Computed values

Task: estimate the r²SCAN+rVV10 result for PbSe(110) [Fm-3m] deposited on As2Te3(201) [C2/m].
Answer: ideal work of separation 0.371 J m-2, d_min (film–substrate) 3.24 Å and interfacial dipole 0.118 eV

Q: What does r²SCAN with HSE06 band edges give for the La_Ca defect in grossular (Al2Ca3Si3O12) (in the growth limit that most favours this defect) (remark: further charges may be stable)?
A: The midgap formation energy is 0.03 eV.

Task: estimate the r2SCAN result for the (110) face of cubic Li6O5PBr (F-43m) (top layer 2 Li, then O).
Answer: shift of the outer Li atoms toward the vacuum, relative to the slab midplane -0.30 Å

Task: estimate the r2SCAN result for monoclinic Al3AuY2 (Cm).
Answer: Bader partial charge averaged over Y sites 1.58 e, Bader partial charge averaged over Au sites -2.74 e and Bader partial charge averaged over Al sites -0.14 e

Q: What does r2SCAN give for tetragonal Bi3Ba5O (I4/mcm)?
A: The crystal density is 6.25 g/cm^3, the energy relative to competing phases is 3 meV atom⁻¹ and the atomization energy per atom is 3.78 eV/atom.

Task: estimate the r2SCAN result for monoclinic TiPbGeO5 (C2/c) (at a pressure of 8 GPa) (remark: doubtful: two programs disagree under PBEsol).
Answer: shortest O–neighbor distance in the first coordination shell 1.751 Å

Task: estimate the r2SCAN result for orthorhombic AlCu5Si (Cmcm).
Answer: σ_abs/V for a small spherical nanoparticle in water at λ = 400–700 nm 15 μm²/μm³ and σ_abs/V for a small spherical nanoparticle in water at λ = 700–1350 nm 3.9 μm²/μm³

Task: estimate the PET-OMat-S (machine-learned potential) result for RbMgP (P4/nmm).
Answer: atomic volume 27.4 Å³ per atom

Task: estimate the TASK result for rhombohedral TiBaO3 (R3m).
Answer: calculated E_g^dir − E_g (TASK) 0.38 eV

Q: What does r2SCAN give for orthorhombic Ta4SiCN2 (Pmm2)?
A: The atomic volume is 12.4 Å³ per atom.

Task: estimate the r2SCAN result for MoCo2Zn (P4/mmm).
Answer: interband contribution to ε_2 at 3 eV 22 and interband contribution to ε_2 at 5 eV 9.5

Q: What does vdW-DF3-opt2 give for GaP?
A: The ΔE_f is -0.41 eV/atom.
When it is measured, the formation enthalpy is -103.8 kJ/mol (from red phosphorus).